Calculated properties

the study of adsorption in HSE06+D4 (starting from r2SCAN+rVV10's structures) gives a tetragonal Al2GeS(110) slab [I-42d] an E_ads(H) from HSE06+D4 of -0.15 eV.

the study of adsorption in HSE06+D4 (starting from r2SCAN's structures) predicts that a rhombohedral intermetallic Ni4RhGaAl4(11-20) slab [R3m] has an E_ads(H) from HSE06+D4 of -0.50 eV.

the study of adsorption in HSE06+D4 (starting from r2SCAN's structures) gives a tetragonal hafnium nitride Hf4N5(001) slab [I4/m] an E_ads(H) from HSE06+D4 of -0.06 eV.